DFT results

Calculations on Ba3Sc2WO9 (space group P-3m1) with r2SCAN yield an a of 5.823 Å and a cell parameter along the c axis of 7.149 Å.